HSE06, of the electrons alone, at long wavelengths gives LaTa3O6 (P63/mcm) a birefringence of 0.862 and a refractive index of 2.689.
HSE06, of the electrons alone, at long wavelengths predicts that SrTa2O6 (C2/m) has a birefringence of 0.164 and a refractive index of 1.853.
B3LYP, of the electrons alone, at long wavelengths gives CaAu2O4 (I41/a) a birefringence of 0.326 and a refractive index of 2.367.
r²SCAN, of the electrons alone, at long wavelengths gives MgHfN2 (R-3m) a birefringence of 0.384 and a refractive index of 2.681.
r²SCANh, of the electrons alone, at long wavelengths predicts that γ-Bi2MoO6 has a birefringence of 0.093 and a refractive index of 2.341.
HSE06+D3, of the electrons alone, at long wavelengths predicts that As2Se2S (R-3m) has a birefringence of 1.605 and a refractive index of 5.024. Measurements on As2Se2S (amorphous) find a refractive index of 2.7 (at 1550 nm).